DFT results

CaMgGe4O10 [Pmc21] was studied in r2SCAN meta-GGA, where its mean Mg–neighbor distance (8 nearest neighbors) equals 2.380 Å.